DFT results

| formula | space group | case | method | result |
|---|---|---|---|---|
| BaYAuTeSe2 | Cmcm | - | r²SCAN+rVV10 | electrons per atom (filled shells, Ba 5p) 6.0; band centre from the valence band top (filled shells, Ba 5p) -13.57 eV; electrons per atom (filled shells, Y 4d) 1.9; electrons per atom (filled shells, Au 5d) 9.7; band centre from the valence band top (filled shells, Au 5d) -4.25 eV; electrons per atom (filled shells, Te 5s) 1.8 |
| double perovskite Ba2ScTaO6 | Fm-3m | N on O's site | DD-RSH-CAM | transition level above valence band (+1/0) 2.33 eV; transition level below conduction band (+1/0) 3.51 eV; transition level above valence band (0/-1) 2.65 eV; transition level below conduction band (0/-1) 3.19 eV |